Fe4 Zn1 (Fmmm) by r2SCAN meta-GGA => cell volume V 241.2 Å³, number of formula units Z 4
Cu1 Mo1 (P6₃/mmc) by DFT (PBEsol) => cell volume (4 atoms) 59.31 Å³